First-principles data

crystal & space group & method & energy separation to the next valence band of the same spin [eV] \\
\hline
Ba2Ta3WO12 & R-3m, no. 166 & r2SCAN+U & 2.06 \\
TlHgCrF6 & P312, no. 149 & r2SCAN+U & 0.05 \\